First-principles data

Task: estimate the r2SCAN+rVV10 and r2SCAN result for SrGaAlSe₄ (P4/nbm).
Answer: position of the strongest infrared absorption band 240 1/cm, I<sub>IR</sub> of the strongest band 553 km/mol, total infrared absorption intensity 1694 km/mol and largest ω<sub>LO</sub> among the polar modes 419 1/cm

Task: estimate the r2SCAN with HSE06 band edges result for the N<sub>i</sub> defect in indium aluminum nitride (InAl<sub>7</sub>N<sub>8</sub>) (Cm).
Answer: no-phonon line energy for hole trapping by the defect in charge state -1 2.60 eV, Franck–Condon relaxation energy on hole trapping by the -1 charge state 1.17 eV, emission peak energy for radiative hole capture in charge state -1 1.43 eV and emission FWHM at 300 K for hole capture in charge state -1 0.72 eV

Q: What does r2SCAN+rVV10 give for LaRuF7 (P212121) (remark: the magnetic order is undecided)?
A: The total magnetic moment per atom is 0.22 μB/atom.

Task: estimate the PET-OMat-S (machine-learned potential) result for intermetallic MgPd<sub>5</sub> (Cmmm).
Answer: wavenumber of the lowest-lying optical phonon at the Brillouin zone centre (negative if imaginary) 113.2 1/cm

Q: What does r2SCAN with spin–orbit coupling give for calcium zinc antimonide (Ca<sub>2</sub>ZnSb<sub>2</sub>) (Cmc2<sub>1</sub>) (remark: The undoped crystal's own electrons and holes change the coefficient by 10 μV/K or more up to 10¹⁸ per cm³ at 600 K and up to 10¹⁹ at 900 K, and the second set's often at heavier doping and lower temperature too. Those values, of which some even have their sign reversed, hang on the gap, and on giving electrons and holes the same relaxation time. r2SCAN usually makes a gap too narrow. HSE06 gives these bands a gap of 0.49 eV)?
A: The intrinsic c-axis thermopower at 300 K is 407 uV/K, the intrinsic c-axis thermopower at 600 K is 216 uV/K and the intrinsic c-axis thermopower at 900 K is 156 uV/K.

Task: estimate the r²SCAN result for intermetallic ZrTiFe<sub>2</sub> (P4/mmm).
Answer: ρλ along the worst axis 8.87 ×10⁻¹⁶ Ω m² and transport spin polarization P<sub>t</sub> 24 %

Task: estimate the LDA result for the Pd<sub>Cu</sub> defect in BeCu<sub>2</sub>SiTe<sub>4</sub> (I-42m) (substitution level 1/8).
Answer: theoretical HOMO-LUMO gap 0.000 eV

Task: estimate the GGA-PBEsol result for intermetallic FeSn<sub>4</sub> (I4/mmm).
Answer: average volume per atom 22.5 A^3/atom

Q: What does r²SCAN give for RuSi (P21/c)?
A: The C<sub>11</sub> is 429 GPa, the C<sub>12</sub> is 226 GPa, the C<sub>13</sub> is 181 GPa, the C<sub>22</sub> is 446 GPa, the C<sub>23</sub> is 138 GPa and the C<sub>33</sub> is 252 GPa.

Task: estimate the r²SCAN result for palladium zinc antimonide (Pd<sub>3</sub>ZnSb) (P2<sub>1</sub>/m).
Answer: principal EFG component V<sub>zz</sub> at the Zn site 3.89 ×10²¹ V/m², η of the EFG at Zn 0.09, Zn quadrupolar coupling constant C<sub>Q</sub> (absolute value) 11.5 MHz, Zn NQR frequency ν<sub>NQR</sub> (highest line) 3.44 MHz, principal EFG component V<sub>zz</sub> at the Sb site 10.3 ×10²¹ V/m² and η of the EFG at Sb 0.67

Task: estimate the r2SCAN+rVV10 result for Bi<sub>2</sub>Cu<sub>2</sub>LaO<sub>4</sub>Te<sub>2</sub> (I4/mmm).
Answer: Drude plasma energy ħΩ_p 2.51 eV, root-mean-square Fermi velocity 5.00 ×10⁵ m/s, product of electrical resistivity ρ and carrier mean free path λ 40.8 ×10⁻¹⁶ Ω m², lowest free-carrier plasma energy 0.39 eV, largest principal plasma frequency 3.07 eV and ρλ along the most favorable axis 27.5 ×10⁻¹⁶ Ω m²

Q: What does r2SCAN with spin–orbit coupling give for conduction-band electrons in rubidium protactinium fluoride (Rb<sub>2</sub>PaF<sub>7</sub>) (C2/c) (remark: The electrons are so heavy that they may hop rather than move in bands, which the calculation assumes)?
A: The peak thermoelectric power factor per relaxation time at 300 K is 0.43 ×10¹⁰ W/(m K² s), the peak thermoelectric power factor per relaxation time at 600 K is 0.46 ×10¹⁰ W/(m K² s) and the peak thermoelectric power factor per relaxation time at 900 K is 0.44 ×10¹⁰ W/(m K² s).

Task: estimate the r²SCAN result for the N<sub>C</sub> defect (next to 3 Mo and 3 Ta) in tantalum molybdenum carbide (Ta<sub>3</sub>MoC<sub>2</sub>) (P3m1) (substitution level 1/8).
Answer: mean density of states in a window of roughly ±0.4 eV centred on E<sub>F</sub> 0.346 states/eV per atom

Task: estimate the r2SCAN with HSE06 band edges result for interstitial Li in β-K2CO3 (C2/c) (in the growth that favours it most) (remark: further charges may be stable).
Answer: defect formation energy at the valence band maximum (q = +1) -2.27 eV and defect formation energy at the valence band maximum (q = 0) 2.71 eV

Task: estimate the GGA-PBEsol result for Ag<sub>2</sub>BaGeSe<sub>4</sub> (I-42m).
Answer: ΔE<sub>f</sub> -0.69 eV per atom

Q: What does r²SCAN give for silver bismuth scandium selenide (Ag<sub>2</sub>BiScSe<sub>4</sub>) (P2/m)?
A: The effective mass of electrons at an angle of 7° to the crystallographic c axis is 0.19 m_0, the m<sub>n</sub>* at 7° to the bc-plane normal is 0.20 m_0 and the b-axis electron effective mass is 0.27 m_0.

Q: What does r²SCAN give for a (110)-oriented surface of manganese tin oxide (MnSn<sub>2</sub>O<sub>6</sub>) (P4<sub>2</sub>/mnm)?
A: The surface ionisation energy is 7.37 eV.

Q: What does rVV10 give for hafnium tantalum vanadium sulfide (Hf<sub>2</sub>TaVS<sub>8</sub>) (P3m1)?
A: The wavenumber of the lowest-lying optical phonon at the Brillouin zone centre (negative if imaginary) is -132.8 1/cm.

Q: What does r2SCAN+D3(BJ) give for zirconium titanium selenide (ZrTi<sub>3</sub>Se<sub>12</sub>) (Cm) (+0.5% uniaxial strain parallel to [100])?
A: The strain energy is 0.122 meV/atom and the uniaxial normal stress (compression negative) is 0.436 GPa.

Q: What does r²SCAN give for intermetallic Sc<sub>3</sub>Au<sub>2</sub>Zn<sub>7</sub> (R-3m)?
A: The DOS at E<sub>F</sub> is 0.66 per eV per atom.

Q: What does r²SCAN give for a (201)-oriented surface of molybdenum manganese boride (Mo<sub>2</sub>MnB<sub>2</sub>) (P4/mbm)?
A: The E<sub>vac</sub> − E<sub>F</sub> is 4.62 eV.

Task: estimate the r²SCAN result for magnesium hafnium oxide (Mg<sub>2</sub>HfO<sub>4</sub>) (Fd-3m).
Answer: d<sub>NN</sub>(Hf–O) 1.96 Å and d<sub>NN</sub>(Mg–O) 2.09 Å

Q: What does PBEsol with spin–orbit coupling give for platinum boride (PtB) (P-3m1)?
A: The TCR at 300 K is 0.38 % per K, the resistivity ρ at T = 77 K is 3.3 μΩ·cm, the 8 nm wire resistivity at 300 K along the best of three axes is 49 μΩ·cm, the current-weighted electron mean free path at 300 K is 30 nm, the Drude scattering time τ at 300 K is 42 fs and the electronic thermal conductivity from the Wiedemann–Franz law at 300 K is 42 W/(m K).

Task: estimate the r2SCAN+rVV10 result for mercury cadmium telluride (HgCd<sub>3</sub>Te<sub>4</sub>) (P-43m).
Answer: ΔE<sub>f</sub> -0.42 eV per atom

Task: estimate the r²SCAN result for the 3d core orbital of indium in indium aluminum arsenide (In<sub>3</sub>AlAs<sub>4</sub>) (P-43m) (reference: indium, in space group 139).
Answer: binding energy relative to the valence band maximum 443.82 eV, core-level binding energy shift -0.08 eV, core-level binding energy shift due to initial-state effects -0.62 eV and screening contribution to the core-level shift 0.54 eV

Q: What does r²SCAN give for NiRh2Al3 (P4/mmm)?
A: The DOS at E<sub>F</sub> is 0.43 per eV per atom.

Q: What does HSE give for intermetallic W<sub>3</sub>Fe<sub>5</sub> (P4/mmm)?
A: The wavenumber of the lowest-lying optical phonon at the Brillouin zone centre (negative if imaginary) is 59.64 1/cm.

Q: What does r²SCAN give for intermetallic Ca<sub>4</sub>AgZn (P4/mmm)?
A: The C<sub>11</sub> is 49.1 GPa, the C<sub>12</sub> is 15.6 GPa, the C<sub>13</sub> is 18.8 GPa, the C<sub>33</sub> is 40.4 GPa, the C<sub>44</sub> is 14.6 GPa and the C<sub>66</sub> is 12.8 GPa.

Q: What does r²SCAN give for amorphous Ni-Si-W (12 at.% Si and 12 at.% W, balance Ni) (remark: a learned potential made the glass; some cells are partly ordered)?
A: The harmonic phonon specific heat at 500 K is 0.344 kJ/(kg K) and the harmonic phonon specific heat at 600 K is 0.348 kJ/(kg K).

Task: estimate the r²SCAN result for AsCsK<sub>2</sub>O<sub>4</sub> (I-42m).
Answer: electron band mass 0.44 m_0

Task: estimate the r²SCAN result for manganese rhodium aluminum boride (Mn<sub>2</sub>Rh<sub>5</sub>AlB<sub>2</sub>) (P4/mbm).
Answer: mean Bader basin volume V<sub>Bader</sub> of Mn 10.8 Å³, mean Bader basin volume V<sub>Bader</sub> of Rh 16.8 Å³, mean Bader basin volume V<sub>Bader</sub> of Al 5.4 Å³ and mean Bader basin volume V<sub>Bader</sub> of B 6.7 Å³

Task: estimate the r²SCAN result for the neutral V<sub>Zn</sub> defect in potassium zinc hydride (K<sub>2</sub>ZnH<sub>4</sub>) (Pnma).
Answer: vacancy-induced Δμ<sub>tot</sub> 0.00 μB